r2SCAN run on Ba3CoON2 (P4/mmm) finished: volume of the conventional unit cell (7 atoms) = 152.5 Å³, volume per atom = 21.79 Å³